monoclinic lanthanum monosilicate (La₂SiO₅) (P2₁/c) by r²SCAN+U, at the ground state's structure -> estimated depth of Ce³⁺'s 5d level below the conduction band 0.50 eV